Computed values

r²SCAN+rVV10 predicts that a (101̄0)-oriented surface of Ti₃Ir₂NiGa₃ (space group P6̄2m) (film 12.3 angstroms in thickness) has a surface formation energy of 2.80 J/m2.